Hf2Zr4RuSn2 (space group Amm2) by HISS -> volume of the unit cell (18 atoms) 386.2 Å³
LaMgNi2Sb2 (space group P-3m1, trigonal) by DFT-PBEsol -> unit cell volume (Z = 1) 118.0 Å³, volume per atom 19.67 Å³
Fe5Ni2Pt (space group I4/mmm, tetragonal) by DFT (r2SCAN) -> unit cell volume 194.4 Å³, number of formula units Z 2
Co2Mg2O5Zn (space group Imm2, orthorhombic) by MACE-MPA-0 (machine-learned potential) -> unit cell volume 247.0 Å³, number of atoms in the cell 20
AuO2Rb (space group Cmcm, orthorhombic) by DFT-PBE -> unit cell volume (Z = 4) 369.6 Å³, volume per atom 23.10 Å³
AgMg5O6 (space group C2/m, monoclinic) by DFT (r2SCAN) -> cell volume V (Z = 2) 238.8 Å³
PdSi (space group P4/nmm, tetragonal) by DFT-PBEsol -> volume of the unit cell (Z = 2) 55.83 Å³
SrRh2P2 (space group I4/mmm) by r2SCAN+rVV10 -> volume of the conventional unit cell 182.6 Å³, number of formula units Z 2
CuNd2Sn6 (space group Cmmm, orthorhombic) by DFT (r2SCAN) -> unit cell volume 466.4 Å³, number of atoms in the cell 18
O9Pa2Sn4 (space group I4/m, tetragonal) by DFT (r2SCAN) -> cell volume V (Z = 4) 1107 Å³, volume per atom 18.45 Å³
Sr23O22(O2)2 (space group Pmmm) by DFT (r2SCAN) -> conventional cell volume (Z = 1) 854.1 Å³
La2Pd5Zn3 (space group Ibam, orthorhombic) by DFT (r2SCAN) -> unit cell volume (40 atoms) 758.4 Å³
Ba2CaO4Sr (space group P2/m, monoclinic) by DFT (r2SCAN) -> unit cell volume 146.1 Å³, number of formula units Z 1, volume per atom 18.26 Å³
B4MgRu (space group Cmmm, orthorhombic) by DFT (r2SCAN) -> cell volume 224.4 Å³, number of atoms in the cell 24
ErPt (space group Pnma) by DFT (r2SCAN) -> cell volume 169.5 Å³, number of atoms in the cell 8
B3 CTi by DFT-PBEsol -> unit cell volume (8 atoms) 102.8 Å³, volume per atom 12.85 Å³